Crystal & Space group & Theory & Result \\
\hline
cristobalite-type BPO4 & I-4 & PET-OMAD-S (machine-learned potential) & unit cell volume (12 atoms) 128.5 Å³; volume per atom 10.71 Å³ \\
rhombohedral Ga2Al5As7 & No. 160 & PET-OMat-S (machine-learned potential) & unit cell volume (hexagonal axes) 992.2 Å³; number of atoms in the cell 42; volume per atom 23.62 Å³ \\
Al2Te4O11 & Pc & HSE & unit cell volume 489.6 Å³; number of atoms in the cell 34 \\
tetragonal Ba2WTeO8 & No. 82 & r²SCAN & unit cell volume 406.1 Å³; number of atoms in the cell 24 \\
rhombohedral Pb3ZnS3Te & No. 160 & GGA-PBEsol & unit cell volume (hexagonal axes, 24 atoms) 660.7 Å³ \\
trigonal Ni2Pd4Cu3In3 & No. 156 & GGA-PBEsol & unit cell volume (Z = 1) 172.9 Å³; volume per atom 14.41 Å³ \\
hexagonal Ti3AgN & No. 194 & PET-OMat-S (machine-learned potential) & unit cell volume 144.4 Å³; number of formula units Z 2 \\
tetragonal Pd2CuAl & No. 123 & HSE & unit cell volume (4 atoms) 54.79 Å³ \\
SrMgLi2Ga2 & P-3m1 & GGA-PBEsol & unit cell volume 131.7 Å³; number of formula units Z 1 \\
triclinic C10H8F3NO & No. 2 & r²SCAN+rVV10 & unit cell volume 428.3 Å³; number of atoms in the cell 46; volume per atom 9.310 Å³ \\
tetragonal BaNiC2 & No. 129 & GGA-PBEsol & unit cell volume 162.2 Å³; number of formula units Z 2; volume per atom 20.28 Å³ \\
orthorhombic B4P2AsSb & No. 25 & r²SCAN & unit cell volume (8 atoms) 108.9 Å³ \\
rhombohedral SiSbH & No. 160 & rev-vdW-DF2 & unit cell volume (hexagonal axes) 207.5 Å³; number of atoms in the cell 9 \\
trigonal CuZnSSe & No. 156 & SevenNet-l3i5 (machine-learned potential) & unit cell volume 81.55 Å³; number of formula units Z 1 \\
cubic YPtGe & No. 216 & MACE-MPA-0 (machine-learned potential) & unit cell volume 266.2 Å³; number of formula units Z 4 \\
monoclinic Cu2CdSiS2Te2 & No. 5 & r²SCAN & unit cell volume 371.8 Å³; number of formula units Z 2 \\
hexagonal Hf3P2S3 & No. 189 & GGA-PBEsol & unit cell volume 149.5 Å³; number of atoms in the cell 8; volume per atom 18.68 Å³ \\
hexagonal SrAgBi & No. 186 & GGA-PBEsol & unit cell volume (6 atoms) 168.9 Å³ \\
hexagonal Ti4AlC3 & No. 194 & r²SCAN & unit cell volume 192.6 Å³; number of formula units Z 2 \\
tetragonal MoRuSn4 & No. 125 & r²SCAN & unit cell volume (12 atoms) 243.0 Å³ \\
Ca2PbSnO6 & P4/mmm & MACE-MPA-0 (machine-learned potential) & unit cell volume (10 atoms) 143.9 Å³ \\
trigonal Pb3S2Te & No. 164 & optPBE-vdW & unit cell volume 360.7 Å³; number of atoms in the cell 12 \\
LaRuIrP2 & I-4m2 & vdW-DF-cx & unit cell volume (10 atoms) 175.2 Å³ \\
Ca2Mg3Au2Ga & Cm & GGA-PBEsol & unit cell volume (16 atoms) 355.7 Å³ \\